crystal; space group; functional; remark; result
AgLuBaSe3; #63; GAM; -; "unit cell volume 690.7 Å³; number of formula units Z 4; volume per atom 28.78 Å³"
Re3Se4Cl; #2; PBE+D3(BJ); -; "unit cell volume 349.0 Å³; number of formula units Z 2"
Fe4MnN5; #82; GGA-PBEsol; -; "unit cell volume 182.6 Å³; number of atoms in the cell 20; volume per atom 9.130 Å³"
Ir3CoTi2; #166; SevenNet-0 (machine-learned potential); -; "unit cell volume (hexagonal axes) 265.6 Å³; number of atoms in the cell 18; volume per atom 14.75 Å³"
IrYO4; #14; r2SCAN meta-GGA; -; unit cell volume (Z = 4) 290.9 Å³
BiScO2Se; #63; r2SCAN meta-GGA; -; unit cell volume (Z = 4) 339.2 Å³
RbSr2Y2Ge2O12As; #142; HSE06 hybrid DFT; -; "unit cell volume 2331 Å³; number of formula units Z 8; volume per atom 14.57 Å³"
In3Ga2B2Bi7; #160; PET-OMAD-S (machine-learned potential); -; unit cell volume (hexagonal axes, Z = 3) 1287 Å³
Hf5Y; #189; r2SCAN meta-GGA; -; "unit cell volume (Z = 1) 141.8 Å³; volume per atom 23.63 Å³"
HgTe; F-43m; optB88-vdW; -; "unit cell volume 301.3 Å³; number of formula units Z 4; volume per atom 37.66 Å³"
CuHf4GeN2; #187; r2SCAN meta-GGA; -; "unit cell volume (Z = 1) 120.0 Å³; volume per atom 15.00 Å³"
KMnO2; C2/m; GGA-PBEsol; -; "unit cell volume (Z = 2) 104.2 Å³; volume per atom 13.03 Å³"
B2 AlIr; Pm-3m; DFT-LDA; -; unit cell volume (2 atoms) 26.22 Å³
NiCoFe6; #123; GGA-PBEsol; -; unit cell volume (8 atoms) 88.35 Å³
Sn3TiO8; #148; rigid-ion Morse (force field); -; unit cell volume (hexagonal axes, 36 atoms) 388.6 Å³
epsilon-Ti2N; P42/mnm; GGA-PBEsol; -; "unit cell volume 72.49 Å³; number of atoms in the cell 6"
Al3Ni4Fe; #65; EAM (force field); not the ground state; unit cell volume (Z = 2) 204.5 Å³
V2NbC2; #166; vdW-DF-cx; -; "unit cell volume (hexagonal axes) 165.9 Å³; number of atoms in the cell 15"
β-AlGaO3; -; r2SCAN meta-GGA; -; "unit cell volume (20 atoms) 196.8 Å³; volume per atom 9.840 Å³"
RhFeLa2Te6; #31; r²SCAN+rVV10; -; unit cell volume (20 atoms) 542.2 Å³
Bi2Cs4AsCl3; #8; GGA-PBEsol; -; unit cell volume (20 atoms) 922.9 Å³
CaK2Si4; #160; r2SCAN meta-GGA; -; unit cell volume (hexagonal axes, Z = 3) 574.4 Å³
FeMnF6; #15; r²SCAN+U; -; unit cell volume (Z = 4) 554.9 Å³
TaTi7N4; P3m1; r²SCAN+SOC; -; "unit cell volume 149.6 Å³; number of formula units Z 1"